Simulation summary

Within r2SCAN+rVV10 with HSE06 band edges, a HfSeS/ZrSe2 van der Waals heterostructure is found to have an electron barrier from the lower sheet into the upper of 0.180 eV.